DFT results

| Crystal | Space group | Case | experimental value | Method | Remark | Result |
|---|---|---|---|---|---|---|
| monoclinic Ga2S3 | Cc | - | heat capacity 24.999 cal/(mol K) (298 K) | a learned potential, harmonic, at constant volume, without any electrons' part, on a structure that the potential relaxed and DFT didn't | - | harmonic heat capacity at 298 K by a learned potential 109.5 J/(mol K) |
| Mg₄NiO₅ | R3̄m, #166 | - | - | harmonic phonons (r2SCAN+U, with PBEsol+U's Born charges) | - | ratio of upper to lower edge of the lowest phonon band gap (r2SCAN+U, 1 if no gap) 1; E_ZPE (r²SCAN+U) 71.9 meV per atom; vibrational contribution to the entropy at T = 298 K from r2SCAN with a Hubbard U correction 145 J/(mol K); r2SCAN+U harmonic constant-volume heat capacity at 298 K 186 J/(mol K) |
| Y₂CuGe₂ | C2/m, #12 | - | - | r²SCAN | - | energy above the convex hull 47 meV per atom; E_coh per atom 4.78 eV/atom; density of states at the Fermi level 0.42 per eV per atom; bare electronic specific heat coefficient γ 5.00 mJ/(mol K²); mass density 6.36 g/cm³ |
| MgMnSi₂O₆ | C2/c, #15 | - | - | r2SCAN+U | - | heat capacity Cv at 50 K 18 J/(mol K); heat capacity Cv at 100 K 60 J/(mol K); heat capacity Cv at 200 K 127 J/(mol K); heat capacity Cv at 298 K 166 J/(mol K); heat capacity Cv at 600 K 218 J/(mol K); heat capacity Cv at 1000 K 237 J/(mol K) |
| TaNb₂Mo₃ | P2/m, #10 | - | - | PBEsol+DMFT | - | γel 9.372 mJ/(mol K²) |
| La4V5Si4O22 | C2/m | - | - | r²SCAN | - | energy above the convex hull 0.0 meV per atom; E_coh per atom 6.63 eV/atom; density of states at the Fermi level 0.16 per eV per atom; bare electronic specific heat coefficient γ 13.3 mJ/(mol K²); mass density 5.10 g/cm³ |
| Y₆Zn₂In | Immm, #71 | - | - | r²SCAN | - | energy above the convex hull 19 meV per atom; E_coh per atom 3.67 eV/atom; density of states at the Fermi level 0.76 per eV per atom; bare electronic specific heat coefficient γ 16.20 mJ/(mol K²); mass density 5.20 g/cm³ |
| Ir₂NiGe₄ (001) surface | C2/m, #12 | 11.1 Å thick film | - | PBEsol+DMFT | - | γel 9.751 mJ/(mol K²) |
| LaSiF₇ | P2₁/c, #14 | - | - | r²SCAN | - | heat capacity Cv at 50 K 36.0 J/(mol K); heat capacity Cv at 100 K 81.0 J/(mol K); heat capacity Cv at 200 K 142.2 J/(mol K); heat capacity Cv at 298 K 174.6 J/(mol K); heat capacity Cv at 600 K 208.8 J/(mol K); heat capacity Cv at 1000 K 218.7 J/(mol K) |
| Fe₆RhPd₅ | Immm, #71 | - | - | r²SCAN | - | energy above the convex hull 37 meV per atom; E_coh per atom 4.61 eV/atom; density of states at the Fermi level 0.70 per eV per atom; bare electronic specific heat coefficient γ 19.7 mJ/(mol K²); mass density 9.84 g/cm³ |
| Sc₂VMoO₆ | R3, #146 | - | - | r2SCAN+U | - | entropy of lattice vibrations at 50 K 5 J/(mol K); entropy of lattice vibrations at 100 K 28 J/(mol K); entropy of lattice vibrations at 200 K 99 J/(mol K); entropy of lattice vibrations at 298 K 166 J/(mol K); entropy of lattice vibrations at 600 K 316 J/(mol K); entropy of lattice vibrations at 1000 K 438 J/(mol K) |
| Li₄Sr₂CaAs₄ | Immm, #71 | - | - | r²SCAN | - | energy above the convex hull 5 meV per atom; E_coh per atom 3.25 eV/atom; density of states at the Fermi level 0.019 per eV per atom; bare electronic specific heat coefficient γ 0.4 mJ/(mol K²); mass density 3.96 g/cm³ |
| cubic Laves phase CaNi₂ | - | - | - | r²SCAN | - | entropy of lattice vibrations at 50 K 6.0 J/(mol K); entropy of lattice vibrations at 100 K 27.9 J/(mol K); entropy of lattice vibrations at 200 K 67.5 J/(mol K); entropy of lattice vibrations at 298 K 94.8 J/(mol K); entropy of lattice vibrations at 600 K 145.5 J/(mol K); entropy of lattice vibrations at 1000 K 183.3 J/(mol K) |
| PrCoAl₄ | Pmma, #51 | - | - | r²SCAN | - | energy above the convex hull 3 meV per atom; density of states at the Fermi level 0.24 per eV per atom; bare electronic specific heat coefficient γ 3.36 mJ/(mol K²); mass density 4.80 g/cm³ |
| Eu₄N₂BrCl | P6̄m2, #187 | - | - | r²SCAN | - | energy above the convex hull 2 meV per atom; E_coh per atom 4.31 eV/atom; density of states at the Fermi level 0.64 per eV per atom; bare electronic specific heat coefficient γ 12.08 mJ/(mol K²); mass density 7.18 g/cm³ |
| quartz-type GeO₂ | - | - | heat capacity 52.09 J/(mol K) (trigonal, C8 type, 298 K) | r2SCAN, quasi-harmonic to first order, at constant pressure, with the electrons' part, if any | - | r2SCAN-calculated heat capacity Cp at 300 K 52.5 J/(mol K) |
| RbDyO₂ | R3̄m, #166 | - | - | r²SCAN | - | heat capacity Cv at 50 K 24.0 J/(mol K); heat capacity Cv at 100 K 48.4 J/(mol K); heat capacity Cv at 200 K 76.4 J/(mol K); heat capacity Cv at 298 K 87.2 J/(mol K); heat capacity Cv at 600 K 96.4 J/(mol K); heat capacity Cv at 1000 K 98.4 J/(mol K) |
| Y5GeTe4 | I4/m | - | - | r2SCAN+rVV10 | - | energy above the convex hull 13 meV per atom; E_coh per atom 5.12 eV/atom; density of states at the Fermi level 0.46 per eV per atom; bare electronic specific heat coefficient γ 10.8 mJ/(mol K²); mass density 6.03 g/cm³; energy of formation including the spin-orbit interaction -1.533 eV/atom |
| rammelsbergite (NiAs₂) | - | - | - | PBEsol+DMFT | - | γel 3.489 mJ/(mol K²) |
| Ir₈Zn | I4/mmm, #139 | - | - | r²SCAN | - | energy above the convex hull 80 meV per atom; E_coh per atom 6.47 eV/atom; density of states at the Fermi level 0.88 per eV per atom; bare electronic specific heat coefficient γ 18.81 mJ/(mol K²); mass density 20.83 g/cm³; energy of formation including the spin-orbit interaction 0.013 eV/atom |
| CeAg₂SnBr₈ | P2/m, #10 | - | - | r2SCAN+rVV10 | - | energy above the convex hull 74 meV per atom; E_coh per atom 3.23 eV/atom; density of states at the Fermi level 0.66 per eV per atom; bare electronic specific heat coefficient γ 18.6 mJ/(mol K²); mass density 4.96 g/cm³; energy of formation including the spin-orbit interaction -1.060 eV/atom |
| Cu₆Sn₅ with Co substituted for 2 of the 12 Cu atoms | - | - | - | r²SCAN | - | relative volume change upon formation from the pure elements -7.70 %; enthalpy of formation -0.0508 eV/atom; E_hull (compound itself excluded from the hull) -0.0036 eV/atom |
| LiEuVF6 | C2/c | - | - | r2SCAN+U | - | energy above the convex hull 36 meV per atom; density of states at the Fermi level 0.69 per eV per atom; bare electronic specific heat coefficient γ 14.58 mJ/(mol K²); mass density 4.50 g/cm³ |
| Ag₂CrV₂Te₆ | C2/m, #12 | - | - | r2SCAN+rVV10 | - | energy above the convex hull 105 meV per atom; E_coh per atom 3.49 eV/atom; density of states at the Fermi level 0.31 per eV per atom; bare electronic specific heat coefficient γ 8.0 mJ/(mol K²); mass density 6.50 g/cm³; energy of formation including the spin-orbit interaction -0.306 eV/atom |
| Ca₇Ni₂₀H₂₃ | Cmmm, #65 | double counting: fixed, bands: pbesol, kelvin: 600 | - | PBEsol+DMFT at 600 K with a fixed double counting | - | magnetic-ion share of the DMFT DOS at the gap edge where that share is smaller (0 if gapless or if a wide band sets the gap) 0.00 %; electronic heat capacity coefficient by DMFT 180 mJ/(mol K²) |
| ScFeC | Cmmm, #65 | - | - | r²SCAN | - | energy above the convex hull 161 meV per atom; E_coh per atom 5.68 eV/atom; density of states at the Fermi level 0.46 per eV per atom; bare electronic specific heat coefficient γ 3.21 mJ/(mol K²); mass density 4.89 g/cm³ |
| PuNi4Cd | F-43m | - | - | r²SCAN | - | energy above the convex hull 0.0 meV per atom; E_coh per atom 4.04 eV/atom; density of states at the Fermi level 0.89 per eV per atom; bare electronic specific heat coefficient γ 12.54 mJ/(mol K²); mass density 11.45 g/cm³; energy of formation including the spin-orbit interaction -0.252 eV/atom |
| HfTi3As4 | P3m1 | - | - | r²SCAN | - | energy above the convex hull 2 meV per atom; E_coh per atom 5.07 eV/atom; density of states at the Fermi level 0.43 per eV per atom; bare electronic specific heat coefficient γ 8.16 mJ/(mol K²); mass density 7.20 g/cm³; energy of formation including the spin-orbit interaction -1.081 eV/atom |
| Mn₂Pd₄AlSn | R3̄m, #166 | - | - | r²SCAN | - | energy above the convex hull 9 meV per atom; E_coh per atom 4.34 eV/atom; density of states at the Fermi level 0.33 per eV per atom; bare electronic specific heat coefficient γ 6.32 mJ/(mol K²); mass density 9.16 g/cm³; energy of formation including the spin-orbit interaction -0.619 eV/atom |
| Zr₂Zn₃In | Fmmm, #69 | - | - | r²SCAN | - | energy above the convex hull 27 meV per atom; E_coh per atom 3.39 eV/atom; density of states at the Fermi level 0.45 per eV per atom; bare electronic specific heat coefficient γ 6.42 mJ/(mol K²); mass density 7.47 g/cm³ |
| CsCl-type AlIr | - | - | - | PBEsol | - | linear CTE α_avg (300 K) 7.715 ppm/K; Gruneisen gamma at 300 K 2.068; Cp (300 K) 45.38 J/(mol K); entropy at 298.15 K 53.88 J/(mol K) |
| Ge₀.₂₃Sb₀.₁₈Te₀.₄₈Se₀.₁₁ glass | - | - | - | r2SCAN+rVV10 | a learned potential made the glass | phonon contribution to the entropy at 300 K 5.66 k_B per atom; E_ZPE 19.9 meV per atom |